1. Ba$_2$Pt$_2$Al$_3$ (C2/m): r²SCAN+SOC conventional cell volume 335.9 Å³, number of formula units Z 2
2. BaTi$_2$PdAs$_4$ (P6$_3$/mmc): r2SCAN cell volume 339.7 Å³, number of formula units Z 2